barium manganese arsenide (BaMn2As2) [I4/mmm], (101) slab, a half-occupied layer of Ba termination above Mn, from the bulk band edges by r2SCAN => VBM depth below vacuum 2.45 eV
Rb3MnH5(100) surface [I4/mcm], Rb termination above 2 H, from the bulk band edges by r2SCAN => VBM depth below vacuum 3.51 eV
La3BiSe6(110) surface [Cmc21], Se termination above La, from the bulk band edges by HSE06 => VBM depth below vacuum 5.61 eV
TiGeO3 [R-3], (0001) surface by r2SCAN+rVV10 => VBM depth below vacuum 5.64 eV